DFT results

Crystal	Space group	Case	Functional	Remark	Fermi velocity averaged over the Fermi surface [10⁵ m/s]
kotulskite (PdTe)	-	uniaxial [1-100] strain of +2.4%, laterally clamped	DFT-PBEsol	doubtful	5.777
Au2InSn	No. 123	fixed Au2AgSn cell	vdW-DF-cx	doubtful	9.874